Computed values

[r²SCAN] Al3Mo2Zr3B (space group Cmcm, #63): calculated density = 6.21 g cm⁻³, energy relative to competing phases = 196 meV per atom, E_coh per atom = 5.38 eV per atom, total DOS at the Fermi energy = 0.45 per eV per atom
[GLLB-SC] zinc-blende ZnSe: effective mass of electrons = 0.12 m_0; vs experiment: electron mass = 0.145 m_e (single crystal, polaron mass, cyclotron resonance)
[diffusion Monte Carlo on cohesion (with LDA's fixed nodes, against r2SCAN+rVV10)] scheelite-type rubidium metaperiodate: DMC correction to E_coh = -0.19 eV per atom
[r2SCAN, harmonic] AuPdTa (space group Pnma, #62), element: Au: r2SCAN wavenumber of the lowest Γ-point optical phonon (negative when imaginary) = 68 cm-1, r2SCAN frequency of the highest-lying Γ phonon before the LO-TO correction = 187 cm-1, lowest r2SCAN phonon frequency at zone-boundary points q = G/2 (negative if imaginary) = 37 cm-1, frequency of the leading phonon instability in r²SCAN (negative, 0 if no mode is unstable) = 0 cm-1, r²SCAN maximum phonon frequency ω_max = 195 cm-1, centre of gravity of the r²SCAN vibrational density of states = 129 cm-1